{"formula": "In8Al4P6Sb3As3", "sg": "Cm", "xc": "PET-OMat-S (machine-learned potential)", "energy of mixing from In4Al2P3As3 and In4Al2P3Sb3 in the P3m1 structure [meV/atom]": 2.893}